* Cs2SrSnI6 (P63/mmc): DFT-r2SCAN total spin moment 0.00 μB per formula unit